formula  symmetry  method  result
CdBe4Te5  I-4m2  r2SCAN+rVV10  cell volume V 491.4 Å³; number of atoms in the cell 20
PbHgSTe  R3m  MACE-MPA-0 (machine-learned potential)  cell volume V (hexagonal axes, Z = 3) 433.4 Å³
BeCdSn2As4  I-4  PET-OMat-S+D3(BJ) (machine-learned potential)  cell volume V 398.3 Å³; number of atoms in the cell 16
fergusonite lutetium orthotantalate  C2/c  HSE  cell volume V (Z = 4) 285.3 Å³
CsCuSe  Cmcm  r²SCAN  cell volume V 492.1 Å³; number of atoms in the cell 12
Ta5Nb4Rh2  C2/m  r²SCAN  cell volume V (Z = 2) 378.2 Å³; volume per atom 17.19 Å³
YCuPb  P63/mmc  HSE  cell volume V 136.6 Å³; number of atoms in the cell 6
Ti6TaIn5  Cmmm  GGA-PBEsol  cell volume V (Z = 2) 437.1 Å³
Pt5Si2  P4/mmm  r²SCAN  cell volume V 104.6 Å³; number of atoms in the cell 7; volume per atom 14.95 Å³
Sr2RuGa  R3m  rev-vdW-DF2  cell volume V (hexagonal axes) 389.1 Å³; number of formula units Z 3
MgMnPd2Te2  P-4m2  r²SCAN  cell volume V (Z = 1) 127.3 Å³; volume per atom 21.21 Å³
MgLa2GeO6  R-3  PET-OMat-S (machine-learned potential)  cell volume V (hexagonal axes) 362.5 Å³; number of atoms in the cell 30
SnPbGe2  Pmm2  LDA  cell volume V 94.54 Å³; number of atoms in the cell 4
zinc(II) sulfide  P63mc  r²SCAN  cell volume V (28 atoms) 548.0 Å³
FeCo2  P4/mmm  r²SCAN  cell volume V (6 atoms) 67.26 Å³
NaPb3Ta2O9  P-3m1  r²SCAN  cell volume V 208.0 Å³; number of formula units Z 1